DFT results

compound & space group & functional & adsorption energy of whole H2 in r2SCAN [eV] \\
\hline
Ni5Pt2(711) surface & Cmmm & r2SCAN & -0.27 \\